Calculated properties

BeGaBSe4 [No. 82] by r2SCAN+rVV10 => volume of the conventional unit cell 276.9 Å³, number of atoms in the cell 14
NiTc2O8 [No. 15] by r2SCAN meta-GGA => unit cell volume 627.0 Å³, number of atoms in the cell 44
TiVO4 [No. 30] by DFT (PBEsol) => volume of the conventional unit cell (Z = 2) 117.9 Å³, volume per atom 9.829 Å³
Na2NiVF7 [No. 74] by HSE06 hybrid DFT => unit cell volume (44 atoms) 560.1 Å³, volume per atom 12.73 Å³